When Mn2FeC6As6 (P-31m) is calculated with r2SCAN, the lowest optical phonon at the zone centre (negative if imaginary) is 35.61 cm⁻¹.
When NaPbNpBr6 (P-31c) is calculated with r²SCAN+rVV10 shifted to the HSE06 gap, the refractive index at long wavelengths is 1.87, the electronic permittivity is 3.49, the refractive index at 589 nm is 1.91, the birefringence at long wavelengths is 0.019, the birefringence at 589 nm is 0.018 and the Abbe number is 29.